r2SCAN meta-GGA gives CaYCu2Ga4 (Amm2) a bare conduction-electron plasma energy Ep of 3.72 eV, a minimum unscreened plasma energy over polarizations of 3.62 eV, a lowest plasmon energy of 13.81 eV, a localized surface plasmon resonance quality factor −ε1/ε2 at 633 nm of 0.08, a solar absorptance αs (opaque) of 41 % and a daylight transmittance of a 10 nm film of 20 %.

r2SCAN meta-GGA gives Nb2VRu3 (Pmma) a bare conduction-electron plasma energy Ep of 4.20 eV, a minimum unscreened plasma energy over polarizations of 2.12 eV, a lowest plasmon energy of 10.71 eV, a solar absorptance αs (opaque) of 37 %, a daylight transmittance of a 10 nm film of 10 % and a hyperbolic bandwidth of 0.00 eV.

r2SCAN meta-GGA gives Rh2ZnIn (P4/mmm) a bare conduction-electron plasma energy Ep of 5.54 eV, a lowest plasmon energy of 12.95 eV, a localized surface plasmon resonance quality factor −ε1/ε2 at 633 nm of 0.01, a solar absorptance αs (opaque) of 43 %, a daylight transmittance of a 10 nm film of 25 % and a hyperbolic bandwidth of 0.00 eV.

r2SCAN meta-GGA predicts that ScNi2Sb2 (P4/nmm, #129) has a bare conduction-electron plasma energy Ep of 3.29 eV, a minimum unscreened plasma energy over polarizations of 3.01 eV, a localized surface plasmon resonance quality factor −ε1/ε2 at 633 nm of 0.06, a solar absorptance αs (opaque) of 46 %, a daylight transmittance of a 10 nm film of 28 % and an average interband ε₂ between 800 and 2500 nm of 29.

r2SCAN meta-GGA gives delta-tantalum nitride (Fm-3m, #225) a bare conduction-electron plasma energy Ep of 10.99 eV, a lowest plasmon energy of 17.70 eV, a localized surface plasmon resonance quality factor −ε1/ε2 at 633 nm of 4.9, a solar absorptance αs (opaque) of 7 %, a daylight transmittance of a 10 nm film of 27 % and an average interband ε₂ between 800 and 2500 nm of 15.

r2SCAN meta-GGA predicts that WCoP8 (P-31c, #163) has a bare conduction-electron plasma energy Ep of 2.64 eV, a minimum unscreened plasma energy over polarizations of 2.25 eV, a solar absorptance αs (opaque) of 53 %, a daylight transmittance of a 10 nm film of 21 %, a hyperbolic bandwidth of 0.00 eV and an average interband ε₂ between 800 and 2500 nm of 13.

r2SCAN meta-GGA gives Y2AgZn5 (Cmcm, #63) a bare conduction-electron plasma energy Ep of 3.80 eV, a minimum unscreened plasma energy over polarizations of 2.58 eV, a lowest plasmon energy of 12.42 eV, a localized surface plasmon resonance quality factor −ε1/ε2 at 633 nm of 0.93, a solar absorptance αs (opaque) of 32 % and a daylight transmittance of a 10 nm film of 36 %.

r2SCAN meta-GGA gives Sc4Ga2O (I4/mmm) a bare conduction-electron plasma energy Ep of 1.56 eV, a minimum unscreened plasma energy over polarizations of 1.45 eV, a lowest plasmon energy of 13.54 eV, a solar absorptance αs (opaque) of 47 %, a daylight transmittance of a 10 nm film of 32 % and a hyperbolic bandwidth of 0.00 eV.